Simulation summary

| Crystal | Symmetry | Case | Method | Calculated electronic band gap [eV] |
|---|---|---|---|---|
| Al₄PtCa₂Ge₂ | No. 139 | - | DFT (r2SCAN) | 0.00 |
| Pb₄Hg | No. 166 | - | DFT (r2SCAN) | 0.00 |
| Ti₅MnS₁₀ | No. 164 | - | hybrid DFT (HSE06) | 0.53 |
| NaTlIn2Cl4 | P2/m | - | hybrid DFT (HSE06) | 2.15 |
| InAgRb₂Br₆ | No. 14 | - | hybrid DFT (HSE06) | 1.96 |
| Li2Ga7 | Cm | - | DFT (r2SCAN) | 0.21 |
| C7H4NiO2S7 | C2/c | at 4 GPa | DSH | 0.80 |
| CdMgS₂ | No. 156 | - | hybrid DFT (HSE06) | 2.91 |